With r²SCAN with HSE06 band edges, we obtain for interstitial O in Ba2Ga6O11 (Pnnm) (remark: further charges may be stable) a (0/2-) CTL above the VBM of 2.61 eV and a (0/2-) CTL below the CBM of 1.93 eV. With HSE06, we obtain for Al on the Cu site (Al_Cu) in copper mercury aluminum sulfide CuHg₂AlS₄ (I4̄, tetragonal) (remark: further charges may be stable) a (2+/+) CTL above the VBM of 1.30 eV, a (2+/+) CTL below the CBM of 0.03 eV, a (+/0) CTL above the VBM of 1.33 eV and a (+/0) CTL below the CBM of 0.00 eV. Calculations on Ni replacing Sb (Ni_Sb) in AgSbF₆ (Ia3̄, cubic) with r²SCAN with HSE06 band edges (remark: further charges may be stable) yield a (2-/3-) CTL above the VBM of 3.52 eV. Calculations on Te replacing Zr (Te_Zr) in non-crystalline Zr–O (33.3 at.% Zr and 66.7 at.% O) (mean over sites) with r2SCAN (remark: the same calculation in HSE06 failed its lab check; a learned potential made the glass) yield a (2+/+) CTL above the VBM of 1.81 eV, a (+/0) CTL above the VBM of 1.00 eV, a (0/-) CTL above the VBM of 3.57 eV and a (2+/0) CTL above the VBM of 1.41 eV. Calculations on a native F interstitial (Fᵢ) in L-SbOF with r²SCAN+rVV10 with HSE06 band edges yield a (+/-) CTL above the VBM of 1.23 eV and a (+/-) CTL below the CBM of 2.95 eV. Calculations on an Ag interstitial (Agᵢ) in beta-Si₃N₄ with r²SCAN with HSE06 band edges yield a (+/0) CTL above the VBM of 4.46 eV, a (+/0) CTL below the CBM of 1.31 eV, a (0/-) CTL above the VBM of 4.65 eV and a (0/-) CTL below the CBM of 1.12 eV. Calculations on Tl on Pb's site in Pb5Zr4TiO15 (Cm) (site 2a at -0.0 0 0.8) with HSE06 yield a (+/-) CTL above the VBM of 0.74 eV and a (+/-) CTL below the CBM of 3.25 eV. Calculations on O replacing P (O_P) in ordered BeSnAs₁.₅P₀.₅ (C2, monoclinic) with r²SCAN with HSE06 band edges (remark: further charges may be stable) yield a (+/-) CTL above the VBM of 0.20 eV, a (+/-) CTL below the CBM of 1.16 eV, a (-/2-) CTL above the VBM of 1.18 eV and a (-/2-) CTL below the CBM of 0.18 eV. Calculations on P vacancy in CdP2 (I4122) with r²SCAN with HSE06 band edges (remark: further charges may be stable) yield a (+/-) CTL above the VBM of 1.26 eV and a (+/-) CTL below the CBM of 0.11 eV. Calculations on Al on Zn's site in inverse spinel Zn2SnO4 (Imma) (site 4c at 0.25 0.25 0.25) with r²SCAN with HSE06 band edges (remark: further charges may be stable) yield a (+/0) CTL above the VBM of 2.79 eV and a (+/0) CTL below the CBM of 0.03 eV. Calculations on a Ca monovacancy (V_Ca) in calcium copper zinc arsenide Ca₃Cu₂Zn₂As₄ (P3̄m1, trigonal) (site 2c at 0 0 0.27) with r²SCAN with HSE06 band edges yield a (0/-) CTL above the VBM of 0.01 eV, a (0/-) CTL below the CBM of 0.66 eV, a (-/2-) CTL above the VBM of 0.04 eV and a (-/2-) CTL below the CBM of 0.63 eV. With HSE06, we obtain for In vacancy in AgIn5Se8 (P-42m) (site 1b at 0.5 0.5 0.5) (remark: further charges may be stable) a (-/3-) CTL above the VBM of 0.89 eV and a (-/3-) CTL below the CBM of 0.29 eV. With HSE06, we obtain for N replacing O (N_O) in tantalum vanadium oxide Ta₉VO₂₅ (I4̄, tetragonal) (site 8g at 0.06 0.43 0.49) (remark: further charges may be stable) a (3+/-) CTL above the VBM of 1.99 eV and a (3+/-) CTL below the CBM of 2.05 eV. Calculations on P replacing S (P_S) in gudmundite (FeSbS) with r²SCAN with HSE06 band edges yield a (0/-) CTL above the VBM of 0.59 eV and a (0/-) CTL below the CBM of 0.72 eV. Calculations on the complex formed by F replacing O and N replacing O (F_O–N_O) in tetragonal GeO₂ with HSE06 (remark: F_O–N_O(+4) may not be converged) yield a (4+/+) CTL above the VBM of 0.15 eV and a (4+/+) CTL below the CBM of 3.59 eV. Calculations on I replacing Te (I_Te) in zinc-blende ZnTe with HSE06 yield a (+/0) CTL above the VBM of 2.30 eV and a (+/0) CTL below the CBM of 0.02 eV. With HSE06, we obtain for F replacing O (F_O) in high-temperature clinoenstatite (MgSiO₃) (C2/c, monoclinic) (site 8f at 0.12 0.25 0.16) a (+/-) CTL above the VBM of 5.57 eV and a (+/-) CTL below the CBM of 1.01 eV. Calculations on interstitial C in Al4CO4 (Cmc21) with HSE06 yield a (2+/+) CTL above the VBM of 1.92 eV, a (2+/+) CTL below the CBM of 3.26 eV, a (+/0) CTL above the VBM of 2.94 eV, a (+/0) CTL below the CBM of 2.25 eV, a (0/-) CTL above the VBM of 4.40 eV and a (0/-) CTL below the CBM of 0.78 eV. Calculations on a native W interstitial (Wᵢ) in wolframite-type MgWO₄ with HSE06 (remark: further charges may be stable) yield a (6+/4+) CTL above the VBM of 2.49 eV, a (6+/4+) CTL below the CBM of 2.36 eV, a (4+/3+) CTL above the VBM of 2.76 eV and a (4+/3+) CTL below the CBM of 2.08 eV. With r²SCAN with HSE06 band edges, we obtain for Li replacing Ca (Li_Ca) in Ca(OH)Cl (P6₃mc, hexagonal) a (+/-) CTL above the VBM of 1.16 eV and a (+/-) CTL below the CBM of 5.73 eV. Calculations on interstitial H in AgMg2InSe4 (I-42m) with HSE06 yield a (+/-) CTL above the VBM of 1.73 eV and a (+/-) CTL below the CBM of 0.48 eV. With HSE06, we obtain for an As monovacancy (V_As) in alpha-As₂Se₃ (site 4e at 0.11 0.18 0.49) (remark: further charges may be stable) a (+/-) CTL above the VBM of 0.92 eV, a (+/-) CTL below the CBM of 1.15 eV, a (-/3-) CTL above the VBM of 1.75 eV and a (-/3-) CTL below the CBM of 0.33 eV. Calculations on Al replacing Si (Al_Si) in Ba₂Si₃O₈ (P2₁, monoclinic) (site 2a at 0.47 0.53 0.81) with HSE06 yield a (0/-) CTL above the VBM of 1.20 eV and a (0/-) CTL below the CBM of 5.09 eV. With HSE06, we obtain for Si replacing Ga (Si_Ga) in perovskite YGaO₃ a (+/0) CTL above the VBM of 5.80 eV and a (+/0) CTL below the CBM of 0.02 eV. Calculations on O on S's site in RuPS (P21/c) with HSE06 (remark: further charges may be stable) yield a (2+/0) CTL above the VBM of 0.17 eV, a (2+/0) CTL below the CBM of 1.07 eV, a (0/-) CTL above the VBM of 0.72 eV, a (0/-) CTL below the CBM of 0.51 eV, a (-/2-) CTL above the VBM of 1.09 eV and a (-/2-) CTL below the CBM of 0.15 eV. With HSE06, we obtain for Sc on Zr's site in 1T-ZrSe2 (P-3m1) a (0/-) CTL above the VBM of 0.00 eV and a (0/-) CTL below the CBM of 0.96 eV. Calculations on N replacing O (N_O) in bismuth aluminum oxide Bi₂Al₄O₉ (Pbam, orthorhombic) (site 4g at 0.14 0.07 0) with HSE06 yield a (2+/+) CTL above the VBM of 0.71 eV, a (2+/+) CTL below the CBM of 3.38 eV, a (+/0) CTL above the VBM of 0.82 eV, a (+/0) CTL below the CBM of 3.28 eV, a (0/-) CTL above the VBM of 1.61 eV and a (0/-) CTL below the CBM of 2.48 eV. Calculations on the complex formed by Zn at a substitutional site and a Ni interstitial (Zn_Si–Niᵢ) in diamond cubic Si with HSE06 (remark: at or just beyond a band edge in HSE06) yield a (+/0) CTL above the VBM of 0.00 eV, a (+/0) CTL below the CBM of 1.14 eV, a (-/2-) CTL above the VBM of 1.19 eV and a (-/2-) CTL below the CBM of -0.04 eV. With r²SCAN with HSE06 band edges, we obtain for Al replacing Mg (Al_Mg) in magnesium zinc phosphide Mg₂ZnP₂ (P3m1, trigonal) (site 1a at 0 0 0) a (+/0) CTL above the VBM of 1.64 eV and a (+/0) CTL below the CBM of 0.01 eV. With r²SCAN with HSE06 band edges, we obtain for Al on Ge's site in Ag2CdGeS4 (Pmn21) (remark: further charges may be stable) a (+/-) CTL above the VBM of 0.02 eV and a (+/-) CTL below the CBM of 1.74 eV. Calculations on P replacing Si (P_Si) in baghdadite (Ca₃ZrSi₂O₉) (site 4e at 0.4 0.14 0.81) with r²SCAN with HSE06 band edges (remark: further charges may be stable) yield a (+/0) CTL above the VBM of 4.90 eV, a (+/0) CTL below the CBM of 1.44 eV, a (0/-) CTL above the VBM of 4.93 eV and a (0/-) CTL below the CBM of 1.41 eV. With HSE06, we obtain for Mg replacing In (Mg_In) in indium gallium oxide InGaO₃ (R3̄, rhombohedral) a (+/0) CTL above the VBM of 0.45 eV, a (+/0) CTL below the CBM of 2.97 eV, a (0/-) CTL above the VBM of 0.84 eV and a (0/-) CTL below the CBM of 2.58 eV.